First-principles data

Q: What does MACE-MPA-0 (machine-learned potential) give for ordered Ga0.5Al0.25In0.25Sb in Pm?
A: The cell volume (8 atoms) is 250.3 Å³.

Task: estimate the PBE+D3(BJ) result for Al1 B5 N6 in P-6m2.
Answer: cell volume 122.3 Å³ and number of atoms in the cell 12

Q: What does PBEsol give for ordered Al0.8In0.2N in R-3m?
A: The cell volume (hexagonal axes, 30 atoms) is 273.9 Å³.

Q: What does PBE give for AgF3 (silver trifluoride) in Cmmm?
A: The cell volume (Z = 2) is 129.4 Å³.

Q: What does HSE06 give for LiMnP in P4/nmm?
A: The cell volume (6 atoms) is 102.0 Å³ and the volume per atom is 17.00 Å³.

Task: estimate the LDA result for 3C-aluminum nitride.
Answer: cell volume (8 atoms) 82.22 Å³

Q: What does r2SCAN+U give for Al1 Cu2 Fe1 O5 in P-1?
A: The cell volume (72 atoms) is 733.0 Å³.

Task: estimate the PET-MAD-S 1.6 (machine-learned potential) result for ZrHfN2 in Pmmn.
Answer: cell volume 95.29 Å³ and number of atoms in the cell 8

Q: What does GFN1-xTB (tight binding) give for Cu7 Ni1 in I4/mmm?
A: The cell volume (16 atoms) is 218.2 Å³.

Q: What does r2SCAN give for Hf3N2O3 in Cmcm?
A: The cell volume is 446.4 Å³, the number of formula units Z is 4 and the volume per atom is 13.95 Å³.

Task: estimate the PBE result for Be2 Ir2 Sr1 in I4/mmm.
Answer: cell volume (10 atoms) 178.2 Å³ and volume per atom 17.82 Å³

Task: estimate the PBEsol result for orthorhombic nickel germanide.
Answer: cell volume (8 atoms) 104.9 Å³ and volume per atom 13.11 Å³